Calculated properties

| compound | symmetry | system | method | remark | result | lab value |
|---|---|---|---|---|---|---|
| SnCd2HgS4 | I-4 | - | r2SCAN | - | V/N 27.6 Å³ per atom | - |
| Ba6Te3Se2S | C2/m | - | r2SCAN+rVV10 | - | Pugh's ductility index (B/G) 1.74; P-wave velocity V_P 3.62 km s⁻¹; transverse elastic wave velocity v_t 2.07 km s⁻¹; average sound velocity 2.30 km s⁻¹; Debye temperature θ_D 202 K; minimal lattice thermal conductivity (k_min) 0.38 W/mK | - |
| SrVO3 on Si(111) | - | - | r2SCAN with HSE06 band edges | this method failed its lab check | n-type Schottky barrier 0.59 eV; p-type Schottky barrier 0.53 eV | - |
| Tl3CaCu2F9 | P-3m1 | - | r2SCAN | - | Cu–F nearest-neighbor distance 2.02 Å; Ca–F nearest-neighbor distance 2.24 Å; Tl–F nearest-neighbor distance 2.92 Å | - |
| Rb2AcF6 | Immm | - | r2SCAN | - | V/N 20.6 Å³ per atom | - |
| W2Ru3Ag3 | Amm2 | - | PBEsol | - | minimum optical phonon frequency ω_min at the Γ point (imaginary modes negative) 83.39 cm⁻¹; electron-phonon interaction constant lambda 0.389; electronic mean free path ℓ at 300 K 4.073 nm | - |
| SrAl2S4 | Fddd | Al vacancy, site 32h at 0.08 0.3 0.25 | r2SCAN with HSE06 band edges | further charges may be stable | N_unpaired (q = +3) 0.00; N_unpaired (q = +2) 1; N_unpaired (q = +1) 0.00; N_unpaired (q = -1) 0.00; N_unpaired (q = -2) 1; N_unpaired (q = -3) 0.00 | - |
| LuIrAl | P-62m | tin replacing aluminum (Sn(Al)), Sn doping level: 16.7% | r2SCAN | - | cell length a 6.911 Å; unit cell dimension c 4.042 Å; ⟨d_NN⟩ (dopant site, 12-fold coordination) 3.005 Å; ΔV_atom/V_atom 2.094 % | - |
| film of FeB-type TiB(001) on rhombohedral InSe(0001) | - | - | r2SCAN+rVV10 | this method failed a lab check: work of separation | interfacial work of separation 1.87 J m⁻² | - |
| ZnS (zinc(II) sulfide) | P3m1 | under biaxial strain of +2.4% in the (0001) plane, other dimensions fixed | r2SCAN | - | minimum optical phonon frequency ω_min at the Γ point (imaginary modes negative) 34.46 cm⁻¹; ε_∞ (isotropic average) 5.409; isotropically averaged refractive index n(λ → ∞) 2.326; Δn (n_e − n_o) -0.011 | unstrained ZnS (phase not stated): electronic permittivity = 5.13 (square of refractive index), refractive index = 2.35 (visible to near-IR); unstrained ZnS (wurtzite, P63mc): size of the birefringence = 0.004 (single crystal, at 1400 nm) |
| Ba2CePuO6 | P21/c | - | r2SCAN | - | DOS effective mass m_d* of the conduction band 39 m_e; conduction-band effective DOS at 300 K 6.2e+21 cm^-3; separation between the lowest conduction band and the next one of the same spin 0.00 eV; energy of the opposite-spin conduction band minimum above the CBM 0.03 eV; hole eff. mass 13 m_e; valence band DOS mass 7.3 m_e | - |
| Rb2AgNp3O12 | R-3m | - | r2SCAN | - | E above hull 53 meV atom⁻¹; atomization energy per atom 5.25 eV/atom; crystallographic density D_x 6.19 g/cm^3; spin-orbit-corrected formation energy per atom -2.441 eV/atom | - |
| Pd3PtAg2S6 | P-3m1 | under an applied pressure of 4 GPa | PET-OMat-S (machine-learned potential) | - | minimum optical phonon frequency ω_min at the Γ point (imaginary modes negative) 68.86 cm⁻¹ | - |
| La3WO7 | P21/m | - | r2SCAN+U | - | number of electrons in occupied 2p states per O atom 4.8; oxygen 2p band centre (filled states only, valence band top at zero) -3.81 eV | - |
| SmCu3Fe4O12 | Im-3 | - | HSE06 | 4f moments left out | maximum absolute site-projected moment within Fe spheres 3.98 μ_B | - |
| AuNiSn | P-62m | biaxial ε_∥ = -0.8%, (11-20) plane | PET-OMAD-S (machine-learned potential) | - | V/N 16.3 Å³ per atom | - |
| Cs4CaHg3F12 | Im-3m | - | HSE06 | - | calculated band gap with SOC 3.10 eV | - |
| CuCr2O4 (copper(II) chromite) | I41/amd | - | r2SCAN+U | - | DOS effective mass m_d* of the conduction band 5.3 m_e; conduction-band effective DOS at 300 K 3.1e+20 cm^-3; separation between the lowest conduction band and the next one of the same spin 0.29 eV; energy of the opposite-spin conduction band minimum above the CBM 2.19 eV; hole eff. mass 3.5 m_e; valence band DOS mass 7.1 m_e | - |
| Li2ZnSiO4 | Pmn21 | - | r2SCAN | signs depend on the cell's orientation | r33 Pockels coefficient -1.31 pm/V; r23 Pockels coefficient 0.82 pm/V; r13 Pockels coefficient 0.68 pm/V; r42 Pockels coefficient 0.51 pm/V; r51 Pockels coefficient 0.30 pm/V | - |
| Si2N2O (disilicon dinitride oxide) | Cmc21 | pair made of interstitial hydrogen and antisite oxygen on the nitrogen sublattice (H(i)–O(N)) | HSE06 | - | binding energy E_b (Fermi level in the middle of the gap, > 0 is attractive) 1.71 eV; binding energy E_b (neutral defects, > 0 is attractive) 4.19 eV | - |
| Ca3Si5 | P-62m | - | HSE06 | - | calculated bandgap energy 0.00 eV | - |
| half-Heusler HfCoBi | - | - | r2SCAN | signs depend on the cell's orientation | piezoelectric constant e14 -0.65 C m⁻² | - |
| U2PtC2 | I4/mmm | - | r2SCAN | - | mean Bader charge on uranium atoms 1.89 e; mean Bader charge on platinum atoms -0.70 e; mean Bader charge on carbon atoms -1.54 e | - |
| TiFe3C | Pm-3m | - | r2SCAN | - | ε″ (interband, 0.5 eV) 20; ε″ (interband, 0.75 eV) 21; ε″ (interband, 1 eV) 21; ε″ (interband, 1.25 eV) 24; ε″ (interband, 1.5 eV) 28; ε″ (interband, 2 eV) 24 | - |